Calculated properties

With r2SCAN+rVV10, we obtain for AgSn3Te4 (I4/mmm) a Re(ε) at 633 nm of -2.9 and an imaginary permittivity ε″ at 633 nm of 37.